Simulation summary

At the r2SCAN + SOC level, In2 O4 W1 (P-3m1) shows a valence spin splitting of 0.00 meV, a valence spin splitting coefficient α of 0.00 eV Å, a conduction spin splitting of 0.00 meV and a conduction spin splitting coefficient α of 0.00 eV Å.
At the r²SCAN level, Al4 In1 Pt3 Y2 (P-4m2) shows a bulk modulus of 121 GPa.
According to r2SCAN+rVV10, C₁₀H₁₃BrN₂O₄ (P2₁) has a formation energy of -0.28 eV per atom.
According to r2SCAN+rVV10, Bi2 Na3 Np1 Te6 (C2/m) has a mean Bader basin volume (Na) of 10.3 Å³, a mean Bader basin volume (Bi) of 26.2 Å³, a mean Bader basin volume (Np) of 24.0 Å³ and a mean Bader basin volume (Te) of 47.1 Å³.